At the r²SCAN level, W$_4$Al$_{11}$ (P$\bar{1}$, #2) shows a shortest W–Al distance of 2.55 angstrom and an Al–Al nearest-neighbor distance of 2.59 angstrom.
At the r2SCAN+rVV10 level, SrBi$_4$Ti$_4$O$_{15}$ (Cmc2$_1$, #36) shows a bulk modulus K of 97 GPa.
At the HSE12 level, ordered MgSe$_{0.5}$Te$_{0.5}$ (R3m, #160) (under biaxial strain of -1.2% in the (0001) plane) shows a calculated min. direct gap of 2.844 eV, a strain energy E$_s$ of 2.171 meV per atom and an average in-plane normal stress (+ tensile, − compressive) of -0.971 GPa.
At the HSE06 level, sigma-Ni$_2$P$_2$O$_7$ shows a high-frequency dielectric constant of 3.13, an index of refraction of 1.77, a linear birefringence of 0.012, a sub-bandgap reflectance of 0.077 and an electronic part of the polarisability (α$_{el}$) of 11.4 Å³ per formula unit.
According to r²SCAN, Mg$_2$ZnGa$_2$ (Amm2, #38) has a formation energy per atom of -0.10 eV atom⁻¹.
At the r2SCAN+rVV10 with HSE06 band edges level, Sb on Se's site in BaSb2Se4 (P21/c) (site 4e at 0.4 0.08 0.4) (remark: further charges may be stable) shows a number of singly occupied orbitals in the +2 charge state of 1, a number of singly occupied orbitals in the +1 charge state of 0.00 and a number of singly occupied orbitals in the -1 charge state of 0.00.
According to r2SCAN with HSE06 band edges, gadolinium on the strontium site (Gd_Sr) in HfO9Si3Sr (P-6c2) has a zero-phonon line for hole capture in charge state 0 of 5.42 eV, a Franck-Condon shift d$_{FC}$ for capture of a hole by a center of charge 0 of 0.86 eV, an average phonon energy for hole capture in charge state 0 of 74 meV, a lower bound on the electron–phonon coupling strength (Huang–Rhys S) for hole capture at defect charge 0 of 11.7 and an emission peak energy for radiative hole capture in charge state 0 of 4.56 eV.
According to r2SCAN+U, LiTl$_2$CoF$_6$ (Immm, #71) has a formation energy relative to the convex hull of 47 meV per atom, a crystal density of 7.08 g/cc and a DFT+SOC formation energy of -2.266 eV atom⁻¹.
According to r²SCAN, Y3GaSn2 (Pnma) has a Fermi-level density of states of 0.56 per eV per atom.
At the r2SCAN shifted to the HSE06 gap + SOC level, NaLiPbBr$_4$ (Imma, #74) shows an absorption threshold for vertical transitions at α = 1 μm⁻¹ of 3.70 eV, a calculated energy difference ΔE (absorption onset minus band gap) of 0.23 eV, an absorption threshold for vertical transitions at α = 10 μm⁻¹ of 3.83 eV, a direct-transition absorption coefficient α(589 nm) of 0.00 per μm and an ideal solar cell efficiency for a 0.5 μm thick absorber with direct absorption only of 0.5 %.
At the r²SCAN level, Sc$_4$GaSnN (Cmcm, #63) shows a total DOS at the Fermi energy calculated with SOC of 0.10 per eV per atom.
According to r2SCAN+rVV10, Cd(0001) on top of TiN(100) has a work of separation (WoS) of 0.905 J/m², a shortest interatomic distance across the interface of 2.69 angstrom and a ΔΦ (Cd relative to TiN) of 1.05 eV.
At the r²SCAN level, tin diffusing interstitially in BN (zinc-blende, q = +2) (remark: this method missed its lab check) shows an energy barrier for migration in three dimensions of 6.98 eV.
At the r2SCAN+rVV10 level, Cs$_3$K$_2$AuAs$_2$ (R$\bar{3}$m, #166) shows an effective mass of holes in the a–b plane of 2.0 m0 and a c-axis hole mass m$_h$,c of 0.91 m0.
At the r²SCAN level, Sr$_8$RhAgAu$_2$ (P2/m, #10) shows an elastic constant C$_{46}$ of 0.0 GPa.
According to r²SCAN, MnCo$_5$Pt$_2$ (I4/mmm, #139) has a calculated E$_{gap}$ of 0.00 eV.
At the r²SCAN level, Mn$_5$Rh$_6$Al (Immm, #71) shows a Mn 3d partial density of states at the Fermi level per eV per Mn atom of 0.28, a Rh 4d partial density of states at the Fermi level per eV per Rh atom of 0.53 and an Al 3p partial density of states at the Fermi level per eV per Al atom of 0.22.
At the r2SCAN with dielectric-dependent hybrid r2SCAN band edges level, the 4H-SiC(0001)/a-SiO$_2$ interface (remark: a learned potential made the glass; this method missed its lab check) shows a valence band discontinuity (barrier for holes) of 3.69 eV and an E$_c$(SiO$_2$) − E$_v$(4H-SiC) of 5.97 eV. Experimentally, the interface of SiO2 with SiC (4H) has a valence band offset of 2.9 eV (SiC's edge is the higher, (0001) face, internal photoemission).
According to r²SCAN, La$_2$Ni$_4$P$_3$ (I$\bar{4}$m2, #119) has an abs. cross section per particle volume (small sphere in water, 400–700 nm) of 15 μm²/μm³ and an abs. cross section per particle volume (small sphere in water, 700–1350 nm) of 5.4 μm²/μm³.
At the r²SCAN level, Pd$_5$AgSb (P4/mmm, #123) shows a modulus of rigidity (G) of 40.8 GPa, a Young's modulus of 112 GPa, a Poisson's ratio ν of 0.37, a crystal density of 10.6 g/cc, a bulk modulus under hydrostatic loading of 145 GPa and a universal anisotropy index A^U of 1.1.
According to r2SCAN+rVV10, AgMg(110) on NiSi(111) (MnP structure) has an interfacial cleavage energy of 2.22 J/m², a W$_{ad}$ (capped at 2γ_metal) of 2.18 J/m², a Young's contact angle of 0 degrees and a metal–substrate distance of 1.85 angstrom.
According to SevenNet-l3i5 (machine-learned potential), Ag$_3$Au$_2$In (P1, #1) has a Hill shear modulus of 12.26 GPa, a Young's modulus (Voigt–Reuss–Hill average) of 35.27 GPa, a max. Γ phonon freq. (computed cell) of 135.1 1/cm, a formation energy referenced to the R32 phases of Ag$_5$In and Au$_5$In of -39.83 meV per atom, a ν$_H$ of 0.438 and a longitudinal acoustic velocity (polycrystalline average) of 3.009 km/s.
According to r²SCAN, a (10$\bar{1}$7) slab of Sc$_2$GeAs (R$\bar{3}$m, #166) has a work function Φ of 3.90 eV.
At the r2SCAN+rVV10 level, Al$_2$TeS$_4$ (I4/m, #87) shows a magnetic moment per atom of 0.00 μB/atom.
At the r2SCAN with HSE06 band edges level, Ga vacancy in Ga4As3P (P-43m) (in the growth that favours it most) shows a formation energy at the VBM for charge state +3 of 2.31 eV, a formation energy at the VBM for charge state +2 of 2.69 eV, a formation energy at the VBM for charge state +1 of 2.71 eV, a formation energy at the VBM for charge state 0 of 3.49 eV, a formation energy at the VBM for charge state -1 of 3.64 eV and a formation energy at the VBM for charge state -2 of 4.15 eV.
At the r²SCAN level, CrNi$_{14}$Ge (P4/mmm, #123) shows a volume of 10.8 Å³ per atom.
According to r2SCAN + SOC, holes in Mo2Te3Se (P3m1) (remark: The undoped crystal's own electrons and holes change the coefficient by 10 μV/K or more up to 10¹⁸ per cm³ at 600 K and up to 10¹⁹ at 900 K, and the second set's often at heavier doping and lower temperature too. Those values, of which some even have their sign reversed, hang on the gap, and on giving electrons and holes the same relaxation time. r2SCAN usually makes a gap too narrow. HSE06 gives these bands a gap of 0.95 eV) has a S at carrier concentration 1e+18 cm⁻³ and T = 600 K of 461 μV/K, a S at carrier concentration 1e+19 cm⁻³ and T = 600 K of 448 μV/K, a S at carrier concentration 1e+20 cm⁻³ and T = 600 K of 255 μV/K and a S at carrier concentration 1e+21 cm⁻³ and T = 600 K of 85 μV/K.
According to r²SCAN, La2MgIr3Ge4 (P-4m2) (remark: metallic, and in good metals electrons carry most of the heat) has a B/G of 2.84, a longitudinal elastic wave velocity (v$_l$) of 4.38 km/s, a S-wave velocity V$_S$ of 2.15 km/s, a mean sound velocity v$_m$ of 2.41 km/s, a θ$_D$ of 267 K and a κ$_L$,min of 0.67 W m⁻¹ K⁻¹.
At the r²SCAN level, SrPdIn (P-62m) (remark: metallic, and in good metals electrons carry most of the heat) shows a B/G of 2.99, a longitudinal elastic wave velocity (v$_l$) of 3.49 km/s, a S-wave velocity V$_S$ of 1.68 km/s, a mean sound velocity v$_m$ of 1.89 km/s, a θ$_D$ of 193 K and a κ$_L$,min of 0.45 W m⁻¹ K⁻¹.
According to r2SCAN+U, SrLaCrSnO6 (Pc) has a density-of-states mass of conduction electrons of 1.0 m0, an effective DOS N$_c$ (T = 300 K) of 2.7e+19 per cm³, a CB1–CB2 separation within the CBM spin channel of 0.00 eV, an E$_{CBM}$(opposite spin) − E$_{CBM}$ of 0.75 eV, a m$_h$* of 3.7 m0 and a valence-band density-of-states effective mass of 3.7 m0.
According to r2SCAN+rVV10, LiBa$_2$NpS$_6$ (C2/m, #12) has a shortest Li–S distance of 2.47 angstrom, a shortest Np–S distance of 2.50 angstrom and a shortest Ba–S distance of 3.29 angstrom.
According to r²SCAN, BaCa$_2$LaRu (P4/mmm, #123) (remark: metallic, and in good metals electrons carry most of the heat) has a B/G of 1.79, a longitudinal elastic wave velocity (v$_l$) of 3.52 km/s, a S-wave velocity V$_S$ of 1.99 km/s, a mean sound velocity v$_m$ of 2.21 km/s, a θ$_D$ of 197 K and a κ$_L$,min of 0.37 W m⁻¹ K⁻¹.